At the r2SCAN with HSE06 band edges level, a S substitutional on F (SF) in orthorhombic Mg5(BO3)3F (space group No. 62) (remark: further charges may be stable) shows a transition level above valence band (0/-1) of 2.90 eV and a transition level below conduction band (0/-1) of 4.37 eV.